Calculations on monoclinic BaAsS2 (space group P21/c, monoclinic) with r2SCAN+rVV10 yield a VB1–VB2 splitting of 0.00 eV.